Simulation summary

When NiPd2O6Se in C2/c is calculated with r²SCAN+U, the mean Bader atomic volume of nickel is 8.9 Å³, the mean Bader atomic volume of palladium is 12.4 Å³, the mean Bader atomic volume of selenium is 13.2 Å³ and the mean Bader atomic volume of oxygen is 11.1 Å³.
When Cs2GeS3 in C2/m is calculated with r²SCAN+rVV10, the Ge-site Vzz is -9.38 ×10²¹ V/m², the η of the EFG at Ge is 0.83, the Ge quadrupolar coupling magnitude is 44.5 MHz and the highest zero-field quadrupole resonance frequency of the Ge nuclei is 6.98 MHz.
When MnSr2BaS4 in Cmcm is calculated with r²SCAN+rVV10, the bulk modulus K is 50 GPa.
When Pd4VTi in Pmmm is calculated with r2SCAN, the bulk modulus is 172 GPa.
When BeAg2GeS4 in I-4 is calculated with r2SCAN, the calculated band gap is 1.96 eV.
We ran HSE06 on a learned potential's paths on F migration by the vacancy mechanism in Ba4Mg(CN2)4F2 in P21/c (charge: -1, path: the easiest) and found that its E_mig is 1.77 eV.
When LaRbCs2F6 in P21/c is calculated with r2SCAN, the electron DOS mass mde is 0.51 m0, the conduction band effective density of states Nc at room temperature is 9e+18 cm⁻³, the spacing of the two lowest CBs is 0.60 eV, the hole effective mass mh* is 6.5 m0, the effective hole mass for density of states calculations is 19 m0 and the valence-band effective DOS at room temperature is 2e+21 cm⁻³.
When amorphous Sn57Si29W14 oxide is calculated with r²SCAN+rVV10 (remark: a learned potential made the glass), the harmonic cV at 500 K is 0.492 J/g·K and the harmonic cV at 600 K is 0.514 J/g·K.
We ran r²SCAN+SOC on hole carriers in Hf4CaSr3O12 in Pm and found that its thermopower S with 1e+18 carriers/cm³ at 900 K is 886 uV/K, its thermopower S with 1e+19 carriers/cm³ at 900 K is 687 uV/K, its thermopower S with 1e+20 carriers/cm³ at 900 K is 489 uV/K and its thermopower S with 1e+21 carriers/cm³ at 900 K is 294 uV/K.
We ran r²SCAN+U on MnNiGd2Ca2O8 in Cm and found that its minimum manganese–oxygen bond distance d_min is 1.86 angstrom, its minimum nickel–oxygen bond distance d_min is 1.98 angstrom, its minimum calcium–oxygen bond distance d_min is 2.18 angstrom and its minimum gadolinium–oxygen bond distance d_min is 2.18 angstrom.
When Al4GaAu3Y2 in P-4m2 is calculated with r2SCAN, the superconducting gap parameter Δ is 0.047 meV, the London penetration depth λL is 45 nm, the SC coherence length (ξ) is 2400 nm, the Sommerfeld constant γ including the electron-phonon factor (1 + λ) is 12 mJ/(K² mol of formula units), the N_↑(EF) + N_↓(EF) is 0.35 per eV per atom and the plasma energy ħω_p is 5.2 eV.
We ran r²SCAN+U on Cd(VO)2(PO4)2 in P21/c (remark: Some of its fitted couplings may be false, so none of these values can be relied on) and found that its Weiss temperature is 0.84 K.